harmonic phonons (r2SCAN+U, with PBEsol+U's Born charges) run on Li2MnF6 [P321] finished: ω_upper/ω_lower of the lowest-lying phonon gap (r2SCAN+U, 1 if none) = 1.19, vibrational zero-point energy at the r2SCAN+U level = 61.9 meV/atom, phonon entropy at 298 K calculated with r²SCAN+U = 178.2 J/(mol K), phonon heat capacity at 298 K in the harmonic approximation (r2SCAN+U) = 178.2 J/(mol K)